{"formula": "Rb2HgMnBr6 (rubidium mercury manganese bromide)", "sg": "#12", "xc": "r2SCAN+U+rVV10", "Rb 4p electron count per atom (filled states)": 6.0, "band center ε_4p − E_VBM of occupied Rb states [eV]": -9.87, "Hg 5d electron count per atom (filled states)": 10, "band center ε_5d − E_VBM of occupied Hg states [eV]": -6.26, "Mn 3d electron count per atom (filled states)": 5.2, "band center ε_3d − E_VBM of occupied Mn states [eV]": -3.61}
{"formula": "C32H32N2O4S4", "sg": "#2", "xc": "r2SCAN+rVV10", "C 2p electron count per atom (filled states)": 2.7, "band center ε_2p − E_VBM of occupied C states [eV]": -5.24, "H 1s electron count per atom (filled states)": 0.7, "band center ε_1s − E_VBM of occupied H states [eV]": -5.33, "O 2p electron count per atom (filled states)": 4.6, "band center ε_2p − E_VBM of occupied O states [eV]": -4.16}
{"formula": "Sc5Sb3 (scandium antimonide)", "sg": "#62", "xc": "DFT-r2SCAN", "Sc 3d electron count per atom (filled states)": 1.9, "E_F-referenced center of mass of the occupied Sc 3d partial DOS [eV]": -1.70, "Sb 5s electron count per atom (filled states)": 1.6, "E_F-referenced center of mass of the occupied Sb 5s partial DOS [eV]": -10.08, "Sb 5p electron count per atom (filled states)": 4.0, "E_F-referenced center of mass of the occupied Sb 5p partial DOS [eV]": -3.33}
{"formula": "Nb2AuGa3 intermetallic", "sg": "#194", "xc": "DFT-r2SCAN", "Nb 4d electron count per atom (filled states)": 4.3, "E_F-referenced center of mass of the occupied Nb 4d partial DOS [eV]": -2.10, "Au 5d electron count per atom (filled states)": 9.4, "E_F-referenced center of mass of the occupied Au 5d partial DOS [eV]": -6.19, "Ga 4s electron count per atom (filled states)": 0.9, "E_F-referenced center of mass of the occupied Ga 4s partial DOS [eV]": -8.08}
{"formula": "BiCu3Se4 (bismuth copper selenide)", "sg": "#31", "xc": "DFT-r2SCAN", "Bi 6s electron count per atom (filled states)": 1.9, "E_F-referenced center of mass of the occupied Bi 6s partial DOS [eV]": -11.07, "Bi 6p electron count per atom (filled states)": 2.4, "Cu 3d electron count per atom (filled states)": 9.7, "E_F-referenced center of mass of the occupied Cu 3d partial DOS [eV]": -2.37, "Se 4p electron count per atom (filled states)": 4.7}
{"formula": "Ba2Ag2SeSF2", "sg": "#99", "xc": "DFT-r2SCAN", "Ag 4d electron count per atom (filled states)": 9.9, "band center ε_4d − E_VBM of occupied Ag states [eV]": -3.48, "Ba 5p electron count per atom (filled states)": 6.0, "band center ε_5p − E_VBM of occupied Ba states [eV]": -12.32, "Se 4p electron count per atom (filled states)": 5.1, "band center ε_4p − E_VBM of occupied Se states [eV]": -2.08}
{"formula": "Tl2Np2ZrSe6 (thallium neptunium zirconium selenide)", "sg": "#12", "xc": "r2SCAN+rVV10", "Tl 6s electron count per atom (filled states)": 1.9, "band center ε_6s − E_VBM of occupied Tl states [eV]": -5.29, "Tl 6p electron count per atom (filled states)": 0.9, "Np 6d electron count per atom (filled states)": 2.0, "Np 5f electron count per atom (filled states)": 4.2, "band center ε_5f − E_VBM of occupied Np states [eV]": -0.89}
{"formula": "SrNiIrCu intermetallic", "sg": "#160", "xc": "DFT-r2SCAN", "Ni 3d electron count per atom (filled states)": 8.9, "E_F-referenced center of mass of the occupied Ni 3d partial DOS [eV]": -1.81, "Ir 5d electron count per atom (filled states)": 8.4, "E_F-referenced center of mass of the occupied Ir 5d partial DOS [eV]": -2.51, "Cu 3d electron count per atom (filled states)": 9.7, "E_F-referenced center of mass of the occupied Cu 3d partial DOS [eV]": -3.16}
{"formula": "LaGa2Al intermetallic", "sg": "#63", "xc": "DFT-r2SCAN", "La 5d electron count per atom (filled states)": 2.3, "E_F-referenced center of mass of the occupied La 5d partial DOS [eV]": -2.02, "La 4f electron count per atom (filled states)": 0.1, "E_F-referenced center of mass of the occupied La 4f partial DOS [eV]": -1.35, "Ga 4s electron count per atom (filled states)": 1.1, "E_F-referenced center of mass of the occupied Ga 4s partial DOS [eV]": -5.88}
{"formula": "LaYZn2Ga2 intermetallic", "sg": "#156", "xc": "DFT-r2SCAN", "La 5d electron count per atom (filled states)": 2.4, "E_F-referenced center of mass of the occupied La 5d partial DOS [eV]": -2.01, "La 4f electron count per atom (filled states)": 0.1, "E_F-referenced center of mass of the occupied La 4f partial DOS [eV]": -1.51, "Y 4d electron count per atom (filled states)": 2.2, "E_F-referenced center of mass of the occupied Y 4d partial DOS [eV]": -2.43}
{"formula": "Mn2Ir5SnB2", "sg": "P4/mbm", "xc": "DFT-r2SCAN", "Mn 3d electron count per atom (filled states)": 5.4, "E_F-referenced center of mass of the occupied Mn 3d partial DOS [eV]": -3.23, "Ir 5d electron count per atom (filled states)": 8.0, "E_F-referenced center of mass of the occupied Ir 5d partial DOS [eV]": -3.65, "Sn 5s electron count per atom (filled states)": 1.2, "E_F-referenced center of mass of the occupied Sn 5s partial DOS [eV]": -9.53}
{"formula": "Co3AuSb12 (cobalt gold antimonide)", "sg": "#148", "xc": "r2SCAN+rVV10", "Sb 5p electron count per atom (filled states)": 3.3, "E_F-referenced center of mass of the occupied Sb 5p partial DOS [eV]": -3.72}
{"formula": "K3AuO2 (potassium gold oxide)", "sg": "#136", "xc": "DFT-r2SCAN", "K 3p electron count per atom (filled states)": 5.9, "band center ε_3p − E_VBM of occupied K states [eV]": -13.64, "Au 5d electron count per atom (filled states)": 9.4, "band center ε_5d − E_VBM of occupied Au states [eV]": -3.24, "O 2p electron count per atom (filled states)": 5.2, "band center ε_2p − E_VBM of occupied O states [eV]": -1.75}
{"formula": "Ba4RhCu2Zn intermetallic", "sg": "#187", "xc": "r2SCAN+rVV10", "Ba 5p electron count per atom (filled states)": 6.0, "E_F-referenced center of mass of the occupied Ba 5p partial DOS [eV]": -14.11, "Rh 4d electron count per atom (filled states)": 8.9, "E_F-referenced center of mass of the occupied Rh 4d partial DOS [eV]": -1.76, "Cu 3d electron count per atom (filled states)": 9.8, "E_F-referenced center of mass of the occupied Cu 3d partial DOS [eV]": -2.97}
{"formula": "Cu2GaAl2 intermetallic", "sg": "#59", "xc": "DFT-r2SCAN", "Cu 3d electron count per atom (filled states)": 9.7, "E_F-referenced center of mass of the occupied Cu 3d partial DOS [eV]": -4.52, "Ga 4s electron count per atom (filled states)": 1.1, "E_F-referenced center of mass of the occupied Ga 4s partial DOS [eV]": -7.44, "Ga 4p electron count per atom (filled states)": 2.5, "E_F-referenced center of mass of the occupied Ga 4p partial DOS [eV]": -4.37}
{"formula": "RbFeTe2 (rubidium iron telluride)", "sg": "#15", "xc": "r2SCAN+rVV10", "Te 5p electron count per atom (filled states)": 4.8, "band center ε_5p − E_VBM of occupied Te states [eV]": -2.16}
{"formula": "Fe5CoSi2 (iron cobalt silicide)", "sg": "#115", "xc": "DFT-r2SCAN", "Fe 3d electron count per atom (filled states)": 6.9, "E_F-referenced center of mass of the occupied Fe 3d partial DOS [eV]": -2.59, "Co 3d electron count per atom (filled states)": 8.0, "E_F-referenced center of mass of the occupied Co 3d partial DOS [eV]": -2.32, "Si 3p electron count per atom (filled states)": 3.2, "E_F-referenced center of mass of the occupied Si 3p partial DOS [eV]": -4.79}
{"formula": "La4SiTeS2", "sg": "P2/m", "xc": "r2SCAN+rVV10", "La 5d electron count per atom (filled states)": 2.1, "La 4f electron count per atom (filled states)": 0.2, "E_F-referenced center of mass of the occupied La 4f partial DOS [eV]": -2.16, "Si 3p electron count per atom (filled states)": 3.0, "E_F-referenced center of mass of the occupied Si 3p partial DOS [eV]": -1.36, "Te 5s electron count per atom (filled states)": 1.5}
{"formula": "Rb2Mo(IO3)6", "sg": "#148", "xc": "DFT-r2SCAN", "O 2p electron count per atom (filled states)": 4.8, "band center ε_2p − E_VBM of occupied O states [eV]": -4.02}
{"formula": "V2Ni4Pt3 intermetallic", "sg": "#12", "xc": "DFT-r2SCAN", "V 3d electron count per atom (filled states)": 3.9, "E_F-referenced center of mass of the occupied V 3d partial DOS [eV]": -2.48, "Ni 3d electron count per atom (filled states)": 8.8, "E_F-referenced center of mass of the occupied Ni 3d partial DOS [eV]": -1.84, "Pt 5d electron count per atom (filled states)": 8.9, "E_F-referenced center of mass of the occupied Pt 5d partial DOS [eV]": -4.23}
{"formula": "MnPaP2N6", "sg": "#15", "xc": "DFT-r2SCAN", "Mn 3d electron count per atom (filled states)": 5.1, "band center ε_3d − E_VBM of occupied Mn states [eV]": -3.46, "Pa 6d electron count per atom (filled states)": 1.8, "band center ε_6d − E_VBM of occupied Pa states [eV]": -4.99, "Pa 5f electron count per atom (filled states)": 1.6, "band center ε_5f − E_VBM of occupied Pa states [eV]": -2.83}
{"formula": "Sc4NbZn5", "sg": "P4/mmm", "xc": "DFT-r2SCAN", "Sc 3d electron count per atom (filled states)": 2.2, "E_F-referenced center of mass of the occupied Sc 3d partial DOS [eV]": -1.62, "Nb 4d electron count per atom (filled states)": 4.8, "E_F-referenced center of mass of the occupied Nb 4d partial DOS [eV]": -1.90, "Zn 3d electron count per atom (filled states)": 9.9, "E_F-referenced center of mass of the occupied Zn 3d partial DOS [eV]": -7.30}
{"formula": "BaCoBr4 (barium cobalt bromide)", "sg": "#141", "xc": "r2SCAN+U+rVV10", "Ba 5p electron count per atom (filled states)": 6.0, "band center ε_5p − E_VBM of occupied Ba states [eV]": -11.27, "Co 3d electron count per atom (filled states)": 7.3, "band center ε_3d − E_VBM of occupied Co states [eV]": -2.99, "Br 4p electron count per atom (filled states)": 5.7, "band center ε_4p − E_VBM of occupied Br states [eV]": -1.25}
{"formula": "V11W2 intermetallic", "sg": "#166", "xc": "DFT-r2SCAN", "V 3d electron count per atom (filled states)": 4.0, "E_F-referenced center of mass of the occupied V 3d partial DOS [eV]": -1.43, "W 5d electron count per atom (filled states)": 5.0, "E_F-referenced center of mass of the occupied W 5d partial DOS [eV]": -2.11}